RaCaGdBiO₆ (No. 15) by DFT (r2SCAN) -> V_zz(Ra) 14.5 ×10²¹ V/m², Ra quadrupolar asymmetry parameter η_Q 0.81, V_zz(Ca) -4.32 ×10²¹ V/m², Ca quadrupolar asymmetry parameter η_Q 0.24, Ca quadrupolar coupling constant C_Q (absolute value) 4.26 MHz, highest nuclear quadrupole resonance frequency of calcium 0.908 MHz